First-principles data

Sc6GeAs2S3 (space group C2/m, #12)
functional: r2SCAN
unit cell volume: 462.2 Å³
number of formula units Z: 2

Au2(Se2O5)(SeO3)2 (space group C2/c, #15)
functional: r²SCAN+rVV10
unit cell volume: 991.4 Å³
number of atoms in the cell: 68
volume per atom: 14.58 Å³

LaAl2LuO6 (space group P3m1)
functional: r²SCAN+D3(BJ)
unit cell volume (10 atoms): 124.6 Å³

Cu2NiV2O8 (space group C2/m)
functional: r²SCAN+U
unit cell volume: 286.8 Å³
number of atoms in the cell: 26
volume per atom: 11.03 Å³

SbGa2AlN4 (space group Pm, #6)
functional: PET-OMAD-S (machine-learned potential)
unit cell volume: 99.49 Å³
number of atoms in the cell: 8

GdInO2 (space group C2/m)
functional: r2SCAN
unit cell volume: 2382 Å³
number of atoms in the cell: 144
volume per atom: 16.54 Å³

La2Pd6Al (space group R-3m, #166)
functional: PET-OMat-S (machine-learned potential)
unit cell volume (hexagonal axes, Z = 3): 525.1 Å³

MnFe3Al (space group P21/c, #14)
functional: r2SCAN
unit cell volume: 251.8 Å³
number of atoms in the cell: 20

TaMoSn2S8 (space group Pmm2)
functional: r²SCAN+D3(BJ)
unit cell volume: 253.8 Å³
number of formula units Z: 1

CdHgS2 (space group R3m, #160)
functional: PBE
unit cell volume (hexagonal axes): 318.6 Å³
number of formula units Z: 3

SnP2 (space group P21/m)
functional: PBE+D3(BJ)
unit cell volume: 127.0 Å³
number of formula units Z: 2

Zn2Cd2SSe2Te (space group Cm, #8)
functional: Stillinger-Weber (force field)
unit cell volume: 410.7 Å³
number of formula units Z: 2

Co5Pt6Cu (space group Cmmm, #65)
functional: r2SCAN
unit cell volume (24 atoms): 322.4 Å³
volume per atom: 13.43 Å³

GaAl2B2P4N (space group Imm2, #44)
functional: PBEsol
unit cell volume: 291.9 Å³
number of atoms in the cell: 20

6H-GaP
functional: r²SCANh
unit cell volume (Z = 6): 241.9 Å³
volume per atom: 20.16 Å³

ordered W0.5Mo0.5 (space group Cmmm, #65)
functional: PBEsol
unit cell volume (4 atoms): 62.16 Å³